Computed values

cubic CuNi3C (Pm-3m) by DFT-r2SCAN => permittivity at 633 nm (ε1) -1.0, permittivity at 633 nm (ε2) 18
Y2MnFeGe2C (Cm) by DFT-r2SCAN => elastic constant (C46) 5.6 GPa
HfPt2Zn3 (P6/mmm) by DFT-r2SCAN => nearest neighbours (Zn–Zn) 2.52 Å, nearest neighbours (Pt–Zn) 2.61 Å, nearest neighbours (Hf–Pt) 2.91 Å
YRuRhGa2 (I-4m2) by DFT-r2SCAN => volume 17.8 Å³ per atom
orthorhombic Ac2NBr3 (Ibam) by r2SCAN+rVV10 => energy above hull 0.0 meV/atom, cohesive energy 5.04 eV/atom, density 6.63 g/cm³, formation energy with spin-orbit coupling -2.211 eV/atom
tetragonal TiSb2 (112)/trigonal Ta2N (11-2-1) by r2SCAN+rVV10 => work of separation 2.58 J/m², shortest distance across 2.19 Å, contact potential 0.17 eV
MgHgSe2 (I-42d) by PET-OMAD-S (machine-learned potential) => formation energy -0.70 eV per atom
triclinic AlAgSi3O8 (P-1), at 300 K by DFT-r2SCAN => lattice thermal conductivity within one 100 nm grain (b) 1.5 W/(m K), lattice thermal conductivity within one 100 nm grain (c) 1.4 W/(m K)
trigonal CeLiRbCl6 (P-31c) by r2SCAN+rVV10 => formation energy -2.27 eV per atom
CuPd3O4 (Pmna), temperature: 300 by Boltzmann equation in PET-MAD, on a structure that the potential relaxed and DFT didn't => share of the lattice thermal conductivity that is tunnelling between modes at 300 K by the Boltzmann equation in a learned potential 0.92 %, share of the heat-carrying phonons' scattering that is by four-phonon collisions at 300 K by the Boltzmann equation in a learned potential 7.6 %, free path beyond which half of the heat is carried at 300 K by the Boltzmann equation in a learned potential 109.1 nm, lattice thermal conductivity along a at 300 K by the Boltzmann equation in a learned potential 38.31 W/(m K), lattice thermal conductivity along b at 300 K by the Boltzmann equation in a learned potential 31.31 W/(m K), lattice thermal conductivity along c at 300 K by the Boltzmann equation in a learned potential 41.50 W/(m K)
CrRu4Ga2Al (R-3m) by DFT-r2SCAN => density 9.64 g/cm³, energy above competing phases 14 meV/atom, cohesive energy 5.10 eV/atom, states at Fermi level 0.79 per eV per atom
cubic AuBa2P (Fm-3m) by DFT-r2SCAN => hole mass (harmonic mean over directions) 0.266 m_e, shear modulus (Hill average) 23.45 GPa, Young's modulus (Hill average) 59.21 GPa, elastic constant C11 85.50 GPa, elastic constant C12 19.52 GPa
EuCuOSe (P4/nmm), (102) surface, ending in CuO over Se by DFT-r2SCAN => outer atoms move out from slab middle (Cu) -0.60 Å, outer atoms move out from slab middle (O) 0.03 Å
CaAgAs (P-62m) by Boltzmann equation in r2SCAN (remark: without scattering by electrons) => ratio of the lattice thermal conductivity in r2SCAN at 300 K in the best direction to that in the worst 1.54, lattice thermal conductivity in r2SCAN at 300 K in the worst direction 1.49 W/(m K), mean lattice thermal conductivity at 300 K by the Boltzmann equation in r2SCAN 1.76 W/(m K)
Zn3(AsO4)2 (P21/c), Zn on As's site, in the growth that favours it most by r2SCAN with HSE06 band edges => formation energy with Fermi level in mid gap 5.64 eV
triclinic C24H28B2CaN16O2 (P-1) by r2SCAN+rVV10 => electron mass (at 12° from [101]) 3.8 m_e, electron mass (at 12° from [011]) 5.4 m_e, electron mass (at 14° from [110]) 13 m_e
Mn2FeGe3 (Cmmm), (010) surface, ending in half a plane of FeGe over Ge by DFT-r2SCAN => tensile surface stress averaged over directions 0.4 N/m
trigonal Al3Ga5Te3Se5 (P3m1) by evGW0@r2SCAN => calculated smallest direct gap 1.750 eV
hexagonal FeLa6Ge2 (P-62m) by DFT-r2SCAN => nearest neighbours (La–Fe) 2.96 Å, nearest neighbours (La–Ge) 3.19 Å
zinc-blende ZnSe, Al_Zn-Vac_Se complex by DFT-r2SCAN (remark: the host may rearrange around Al_Zn–v_Se(0); the host may rearrange around Al_Zn–v_Se(-1)) => metastable transition level above valence band (0/-1) 1.34 eV
rutile TiO2 (P42/mnm), O_i center by DFT-HSE06 (remark: further charges may be stable) => transition level above valence band (0/-2) 1.94 eV, transition level below conduction band (0/-2) 1.46 eV
Ba6Sb2N (Cmce) by r2SCAN+rVV10 => energy above hull 33 meV/atom, cohesive energy 3.61 eV/atom, density 4.91 g/cm³, formation energy with spin-orbit coupling -0.971 eV/atom
rhombohedral InSr (R-3m), started as CuPt type by DFT-r2SCAN => volume 36.6 Å³ per atom
rhombohedral GaBP2 (R3m), +0.5% biaxial strain in the (10-10) plane by DFT-PBEsol => calculated band gap 0.23 eV